Computed values

## Ni5O8 (Imm2)
r2SCAN+U shifted to the HSE06 gap results
theoretical E_onset − E_g: 0.42 eV
optical absorption edge at 10 μm⁻¹ (direct transitions only): 2.02 eV
coefficient of direct absorption for 589 nm light: 12 per μm
theoretical maximum power conversion efficiency of a 0.5 μm thick solar cell from direct absorption: 18.2 %

## NaSbSr (P-62m)
r2SCAN+rVV10 shifted to the HSE06 gap results
theoretical E_onset − E_g: 0.33 eV
optical absorption edge at 10 μm⁻¹ (direct transitions only): 2.39 eV
coefficient of direct absorption for 589 nm light: 4.4 per μm
theoretical maximum power conversion efficiency of a 0.5 μm thick solar cell from direct absorption: 25.1 %

## C17H14Cl2O3 (P-1)
r2SCAN+rVV10 shifted to the HSE06 gap results
theoretical E_onset − E_g: 0.02 eV
optical absorption edge at 10 μm⁻¹ (direct transitions only): 2.78 eV
coefficient of direct absorption for 589 nm light: 0.00 per μm
theoretical maximum power conversion efficiency of a 0.5 μm thick solar cell from direct absorption: 5.9 %

## F6IrKTl (P-31c)
r2SCAN shifted to the HSE06 gap results
theoretical E_onset − E_g: 0.04 eV
optical absorption edge at 10 μm⁻¹ (direct transitions only): 4.24 eV
coefficient of direct absorption for 589 nm light: 2.1 per μm
theoretical maximum power conversion efficiency of a 0.5 μm thick solar cell from direct absorption: 7.4 %

## AuF6O3Ru2 (Cm)
r2SCAN shifted to the HSE06 gap results
theoretical E_onset − E_g: 0.23 eV
optical absorption edge at 10 μm⁻¹ (direct transitions only): 2.23 eV
coefficient of direct absorption for 589 nm light: 0.00 per μm
theoretical maximum power conversion efficiency of a 0.5 μm thick solar cell from direct absorption: 17.3 %

## ScSeS (P-1)
r2SCAN shifted to the HSE06 gap results
theoretical E_onset − E_g: 0.05 eV
optical absorption edge at 10 μm⁻¹ (direct transitions only): 2.10 eV
theoretical maximum power conversion efficiency of a 0.5 μm thick solar cell from direct absorption: 22.3 %

## FeI6Np (P-31m)
r2SCAN+U+rVV10 shifted to the HSE06 gap results
theoretical E_onset − E_g: 0.14 eV
optical absorption edge at 10 μm⁻¹ (direct transitions only): 2.73 eV
coefficient of direct absorption for 589 nm light: 3.5 per μm
theoretical maximum power conversion efficiency of a 0.5 μm thick solar cell from direct absorption: 21.8 %

## C12H6F4 (P-1)
r2SCAN+rVV10 shifted to the HSE06 gap results
theoretical E_onset − E_g: 0.02 eV
optical absorption edge at 10 μm⁻¹ (direct transitions only): 3.57 eV
coefficient of direct absorption for 589 nm light: 0.00 per μm
theoretical maximum power conversion efficiency of a 0.5 μm thick solar cell from direct absorption: 1.0 %

## FrK2CoO2 (I4/mmm)
r2SCAN shifted to the HSE06 gap results
theoretical E_onset − E_g: 0.00 eV
optical absorption edge at 10 μm⁻¹ (direct transitions only): 3.71 eV
coefficient of direct absorption for 589 nm light: 0.00 per μm
theoretical maximum power conversion efficiency of a 0.5 μm thick solar cell from direct absorption: 12.5 %

## Na3NpTe8Y3 (R-3m)
r2SCAN+rVV10 shifted to the HSE06 gap results
theoretical E_onset − E_g: 0.49 eV
optical absorption edge at 10 μm⁻¹ (direct transitions only): 1.93 eV
coefficient of direct absorption for 589 nm light: 11 per μm
theoretical maximum power conversion efficiency of a 0.5 μm thick solar cell from direct absorption: 19.3 %

## As5Ba8I (I-4)
r2SCAN+rVV10 shifted to the HSE06 gap results
theoretical E_onset − E_g: 0.07 eV
optical absorption edge at 10 μm⁻¹ (direct transitions only): 2.17 eV
coefficient of direct absorption for 589 nm light: 6.8 per μm
theoretical maximum power conversion efficiency of a 0.5 μm thick solar cell from direct absorption: 27.3 %

## ordered ZnSiAs1.5P0.5 (C2)
r2SCAN shifted to the HSE06 gap results
theoretical E_onset − E_g: 0.75 eV
optical absorption edge at 10 μm⁻¹ (direct transitions only): 2.90 eV
coefficient of direct absorption for 589 nm light: 0.023 per μm
theoretical maximum power conversion efficiency of a 0.5 μm thick solar cell from direct absorption: 8.7 %

## CeCs3Sb2Te6 (C2/m)
r2SCAN+rVV10 shifted to the HSE06 gap results
theoretical E_onset − E_g: 0.86 eV
optical absorption edge at 10 μm⁻¹ (direct transitions only): 3.01 eV
coefficient of direct absorption for 589 nm light: 0.029 per μm
theoretical maximum power conversion efficiency of a 0.5 μm thick solar cell from direct absorption: 5.7 %

## Cl6GeTlV (P312)
r2SCAN+U+rVV10 shifted to the HSE06 gap results
theoretical E_onset − E_g: 0.03 eV
optical absorption edge at 10 μm⁻¹ (direct transitions only): 1.93 eV
coefficient of direct absorption for 589 nm light: 16 per μm
theoretical maximum power conversion efficiency of a 0.5 μm thick solar cell from direct absorption: 22.1 %

## CrRb4Se4 (P42/nmc)
r2SCAN+rVV10 shifted to the HSE06 gap results
theoretical E_onset − E_g: 0.11 eV
optical absorption edge at 10 μm⁻¹ (direct transitions only): 2.22 eV
coefficient of direct absorption for 589 nm light: 8.9 per μm
theoretical maximum power conversion efficiency of a 0.5 μm thick solar cell from direct absorption: 20.9 %

## FeTiWO6 (P42nm)
r2SCAN+U shifted to the HSE06 gap results
theoretical E_onset − E_g: 0.27 eV
optical absorption edge at 10 μm⁻¹ (direct transitions only): 2.64 eV
coefficient of direct absorption for 589 nm light: 3.7 per μm
theoretical maximum power conversion efficiency of a 0.5 μm thick solar cell from direct absorption: 22.8 %

## Cr2O5 (dichromium pentoxide) (P212121)
r2SCAN+U shifted to the HSE06 gap results
theoretical E_onset − E_g: 0.19 eV
optical absorption edge at 10 μm⁻¹ (direct transitions only): 2.00 eV
theoretical maximum power conversion efficiency of a 0.5 μm thick solar cell from direct absorption: 21.4 %

## Tm2Te3 (thulium sesquitelluride) (Fddd)
r2SCAN+rVV10 shifted to the HSE06 gap results
remark: 4f levels left out
theoretical E_onset − E_g: 0.99 eV
optical absorption edge at 10 μm⁻¹ (direct transitions only): 2.38 eV
coefficient of direct absorption for 589 nm light: 1.1 per μm
theoretical maximum power conversion efficiency of a 0.5 μm thick solar cell from direct absorption: 10.6 %

## Cl8Hg2Os (C2/m)
r2SCAN+rVV10 shifted to the HSE06 gap results
theoretical E_onset − E_g: 0.06 eV
optical absorption edge at 10 μm⁻¹ (direct transitions only): 2.50 eV
coefficient of direct absorption for 589 nm light: 0.00 per μm
theoretical maximum power conversion efficiency of a 0.5 μm thick solar cell from direct absorption: 11.6 %

## ordered ZnSn0.5Si0.5P2 (I-4)
r2SCAN shifted to the HSE06 gap results
theoretical E_onset − E_g: 0.48 eV
optical absorption edge at 10 μm⁻¹ (direct transitions only): 2.92 eV
coefficient of direct absorption for 589 nm light: 0.00 per μm
theoretical maximum power conversion efficiency of a 0.5 μm thick solar cell from direct absorption: 11.9 %

## Sn3VBr8 (R-3m)
r2SCAN+U+rVV10 shifted to the HSE06 gap results
theoretical E_onset − E_g: 0.46 eV
optical absorption edge at 10 μm⁻¹ (direct transitions only): 3.67 eV
coefficient of direct absorption for 589 nm light: 0.00 per μm
theoretical maximum power conversion efficiency of a 0.5 μm thick solar cell from direct absorption: 5.1 %

## ordered K0.5NaLi0.5FeTiSi4O12 (Cc)
r2SCAN+U shifted to the HSE06 gap results
theoretical E_onset − E_g: 0.16 eV
optical absorption edge at 10 μm⁻¹ (direct transitions only): 3.29 eV
coefficient of direct absorption for 589 nm light: 0.00 per μm
theoretical maximum power conversion efficiency of a 0.5 μm thick solar cell from direct absorption: 4.5 %

## MnSe3Zn2 (Cc)
r2SCAN shifted to the HSE06 gap results
theoretical E_onset − E_g: 0.04 eV
optical absorption edge at 10 μm⁻¹ (direct transitions only): 3.52 eV
coefficient of direct absorption for 589 nm light: 0.00 per μm
theoretical maximum power conversion efficiency of a 0.5 μm thick solar cell from direct absorption: 8.2 %

## Ag2Se4Tl2U (C2/m)
r2SCAN+rVV10 shifted to the HSE06 gap results
theoretical E_onset − E_g: 0.09 eV
optical absorption edge at 10 μm⁻¹ (direct transitions only): 2.67 eV
coefficient of direct absorption for 589 nm light: 2.1 per μm
theoretical maximum power conversion efficiency of a 0.5 μm thick solar cell from direct absorption: 22.6 %